DFT results

compound & space group & functional & result \\
\hline
Ga$_{6}$Nb$_{10}$N & #162 & r²SCAN & field gradient Vzz (Ga) -6.84 ×10²¹ V/m²; field gradient's asymmetry (Ga) 0.85; quadrupole coupling size (Ga) 28.3 MHz; highest NQR line (Ga) 15.7 MHz; field gradient Vzz (N) -0.13 ×10²¹ V/m²; field gradient's asymmetry (N) 0.00 \\
Al$_{2}$Zn$_{3}$Ca & #63 & r²SCAN & permittivity at 633 nm (ε1) -6.6; permittivity at 633 nm (ε2) 43 \\